r²SCAN with HSE06 band edges gives the Cu self-interstitial (Cu_i) in delafossite copper gallium oxide (R-3m) a transition level ε(+1/0) measured from the VBM of 2.38 eV and a transition level ε(+1/0) measured down from the CBM of 0.07 eV.
r²SCAN predicts that Hf2O(AsO4)2 (C2/m) has a ΔEf of -2.49 eV atom⁻¹.
r²SCAN gives Sr2Rh3PtGa4 (P-4m2) a Ga 4p PDOS per atom integrated over occupied states of 2.1 and a Ga 4p-band center vs. EF (occupied states) of -3.04 eV.
r²SCAN+rVV10 gives C12H28Cl2CuN4O10 (P-1) an average volume per atom of 8.1 Å3/atom.
r²SCAN predicts that BaPr2PdO5 (P4/mbm) has a modulus of rigidity (G) of 58 GPa and a tensile modulus of 151 GPa.
r²SCAN gives the 119Sn nuclear gamma resonance (NGR) spectrum of La4Pd3Sn (Pmm2) a Sn Mössbauer shift δ (w.r.t. CaSnO3 or SnO2) of 1.93 mm/s, a quadrupolar splitting for Sn of 0.45 mm/s, an electric field gradient Vzz at Sn of -5.43 ×10²¹ V/m² and a quadrupole asymmetry parameter for tin of 0.14.
HISS predicts that InGa4As4Sb (010) (Cm) (4.1 Å film) has an E_vac − E_CBM of 3.50 eV.
r²SCAN+rVV10 gives ZrTeSe (C2/m) a σ_abs/V for a small spherical nanoparticle in water at λ = 400–700 nm of 18 μm²/μm³ and a σ_abs/V for a small spherical nanoparticle in water at λ = 700–1350 nm of 3.0 μm²/μm³.